Simulation summary

Task: estimate the r2SCAN result for YCo4Ga [F-43m] (-3% uniaxial strain along [001], other dimensions held).
Answer: mean distance to the nearest neighbour 2.548 Å, shortest distance from Co to its first shell of neighbours 2.416 Å and longest distance from Co to its first shell of neighbours 2.466 Å

Task: estimate the r2SCAN result for rhombohedral Mg3Rh4Si [R-3m].
Answer: nearest neighbours (Rh–Si) 2.47 Å and nearest neighbours (Mg–Rh) 2.56 Å

Task: estimate the r2SCAN+rVV10 result for tetragonal BeHgTe2 [I-42d].
Answer: density 6.92 g/cm³, energy above competing phases 38 meV/atom and cohesive energy 2.68 eV/atom

Task: estimate the HSE06 + spin-orbit coupling result for conduction electrons in monoclinic lithium hexatitanate [C2/m] (remark: The electrons are so heavy that they may hop rather than move in bands, which the calculation assumes).
Answer: Seebeck coefficient at 300 K (doping 1e+18 per cm³) -785 μV/K, Seebeck coefficient at 300 K (doping 1e+19 per cm³) -586 μV/K, Seebeck coefficient at 300 K (doping 1e+20 per cm³) -388 μV/K and Seebeck coefficient at 300 K (doping 1e+21 per cm³) -186 μV/K

Task: estimate the r2SCAN result for orthorhombic Al2CaS6Si [Cmce].
Answer: density 2.28 g/cm³ and cohesive energy 4.51 eV/atom

Q: What does r2SCAN + spin-orbit coupling give for hexagonal FP3Sr5 [P63/mcm]?
A: The undoped conductivity over relaxation time (900 K) is 0.0046 ×10¹⁸ per Ω m s.

Q: What does r2SCAN+U+rVV10 give for Cs2AgCrCl6 [P-3m1]?
A: The distance to the next valence band of its spin is 0.00 eV.

Q: What does r2SCAN+rVV10 give for Tl5BrF4 [C2/m]?
A: The energy above hull is 61 meV/atom, the cohesive energy is 3.32 eV/atom, the density is 8.44 g/cm³ and the formation energy with spin-orbit coupling is -1.553 eV/atom.

Q: What does HSE06 give for monoclinic I6NaU [C2]?
A: The computed least direct gap is 1.79 eV.

Q: What does B3LYP give for monoclinic AsIn8O28Si7 [Cm]?
A: The density is 4.93 g/cm³ and the energy above competing phases is 48 meV/atom.

Q: What does HSE06 give for monoclinic FeO8P2Ti [P21/m]?
A: The sizes of the largest moments within atomic spheres (Fe) is 3.39 μB.

Task: estimate the r2SCAN+D3(BJ)+SOC result for hexagonal FrScSe2 [P63/mmc].
Answer: mean electron mass 0.58 m_e

Task: estimate the r2SCAN+rVV10 result for orthorhombic AgCuLi3NaSb2 [Pmm2].
Answer: bulk modulus 52 GPa

Q: What does r2SCAN+rVV10 give for a monoclinic BiInSe2(001) slab [C2/m] (a half layer of In termination above Se)?
A: The work function is 4.58 eV.

Q: What does r2SCAN give for orthorhombic PSSi [Pnna]?
A: The density is 2.27 g/cm³ and the cohesive energy is 4.12 eV/atom.

Task: estimate the r2SCAN+rVV10 result for monoclinic CsGaS3 [P21/c] (remark: without LO-TO splitting).
Answer: top optical phonon 490 cm-1

Q: What does HSE06 give for orthorhombic La12Ni6O25 [C222]?
A: The computed band gap is 0.00 eV.

Q: What does PBEsol give for cubic BeLi2Si [F-43m]?
A: The lowest optical phonon at the zone centre (negative if imaginary) is 341.2 cm⁻¹ and the birefringence (extraordinary less ordinary index) is 0.000.

Q: What does HISS give for Mg4HfSnO8 [F-43m]?
A: The computed widest gap near the Fermi level is 5.599 eV and the computed gap between filled and empty levels is 5.599 eV.

Task: estimate the HSE06 result for monoclinic CaGeI4 [C2/m].
Answer: computed least direct gap 3.15 eV, computed band gap with spin-orbit coupling 2.90 eV and computed least direct gap with spin-orbit coupling 3.00 eV

Task: estimate the LDA result for tetragonal Co2PdPt [P4/mmm].
Answer: lowest optical phonon at the zone centre (negative if imaginary) 67.60 cm⁻¹

Q: What does r2SCAN give for orthorhombic IrPd5Ti2 [Pbam]?
A: The nearest neighbours (Ti–Ir) is 2.66 Å, the nearest neighbours (Ti–Pd) is 2.69 Å and the nearest neighbours (Pd–Pd) is 2.73 Å.

Q: What does r2SCAN give for tetragonal CCo2FeSc [P4/mmm]?
A: The plasma frequency is 1.48 eV, the rms Fermi velocity is 1.73 ×10⁵ m/s, the resistivity times mean free path is 44.4 ×10⁻¹⁶ Ω m², the lowest plasma frequency is 1.00 eV, the highest plasma frequency is 1.67 eV and the resistivity times mean free path along best axis is 36.7 ×10⁻¹⁶ Ω m².

Q: What does r2SCAN+U give for tetragonal F6K2NaNi [I4/mmm]?
A: The electrons per atom (filled shells, K 3p) is 6.0, the band centre from the valence band top (filled shells, K 3p) is -10.66 eV, the electrons per atom (filled shells, Ni 3d) is 7.9, the band centre from the valence band top (filled shells, Ni 3d) is -3.31 eV, the electrons per atom (filled shells, F 2p) is 5.7 and the band centre from the valence band top (filled shells, F 2p) is -2.54 eV.

Q: What does r2SCAN give for rhombohedral La2MgNi9 [R3m]?
A: The field gradient Vzz (Mg) is 0.35 ×10²¹ V/m², the field gradient's asymmetry (Mg) is 0.00, the quadrupole coupling size (Mg) is 1.67 MHz and the highest NQR line (Mg) is 0.500 MHz.

Task: estimate the r2SCAN result for TbIr2Si2 [P4/nmm].
Answer: interband ε2 (3 eV) 10 and interband ε2 (5 eV) 8.9

Q: What does r2SCAN+U give for orthorhombic CoMgO4Pd [Imma]?
A: The vibrational free energy (50 K) is 70 meV/atom, the vibrational free energy (100 K) is 69 meV/atom, the vibrational free energy (200 K) is 62 meV/atom, the vibrational free energy (298 K) is 48 meV/atom, the vibrational free energy (600 K) is -29 meV/atom and the vibrational free energy (1000 K) is -188 meV/atom.

Q: What does r2SCAN give for monoclinic ordered FeSe0.5S1.5 [Pm]?
A: The largest Pockels coefficient is 0.82 pm/V, the largest n3r is 58.0 pm/V and the largest n3r over the permittivity along the field is 2.63 pm/V.

Q: What does r2SCAN+rVV10 give for orthorhombic GeS2Se2Sr2 [Ama2] (remark: without LO-TO splitting)?
A: The top optical phonon is 373 cm-1.

Q: What does PET-OMAD-S (machine-learned potential) give for tetragonal Pb2YZn [P4/nmm]?
A: The shear modulus (Hill average) is 25.56 GPa, the Young's modulus (Hill average) is 66.31 GPa, the elastic constant C11 is 84.08 GPa, the elastic constant C12 is 38.02 GPa, the elastic constant C13 is 42.36 GPa and the elastic constant C33 is 76.01 GPa.

Q: What does r2SCAN give for the 193Ir Mössbauer spectrum of monoclinic Co2Ir3V4 [C2/m]?
A: The mean isomer shift against Ir metal is 1.63 mm/s.

Q: What does r2SCAN give for hexagonal Ni2PdSc3Sn3 [P-62m]?
A: The computed band gap with spin-orbit coupling is 0.00 eV.